First-principles data

Formula & Symmetry & Functional & Result \\
\hline
InGaSe2 & R3m & r2SCAN+D3(BJ) & unit cell volume (hexagonal axes, 12 atoms) 321.3 Å³ \\
monoclinic La$_{8}$Se$_{3}$O & #8 & r2SCAN & unit-cell volume (24 atoms) 788.8 Å³ \\
ilmenite NbNaO$_{3}$ & - & r2SCAN & unit-cell volume (hexagonal axes, Z = 6) 384.0 Å³; volume per atom 12.80 Å³ \\
cubic copper oxide Cu$_{2}$O & #224 & revPBE & volume of the conventional unit cell 82.44 Å³; number of atoms in the cell 6 \\
orthorhombic AlZn$_{2}$AgSe$_{2}$S$_{2}$ & #42 & r2SCAN+D3(BJ) & cell volume V 691.3 Å³; number of atoms in the cell 32; volume per atom 21.60 Å³ \\
trigonal zirconium nitride Zr$_{6}$N & #162 & r2SCAN & unit-cell volume 145.0 Å³; number of atoms in the cell 7 \\
monoclinic HgMg$_{2}$S$_{2}$Br$_{2}$ & #12 & HSE06 & unit-cell volume (14 atoms) 375.5 Å³ \\
trigonal calcium zinc bismuth hydride CaZnBiH & #156 & MS0 & unit-cell volume 82.66 Å³; number of atoms in the cell 4; volume per atom 20.66 Å³ \\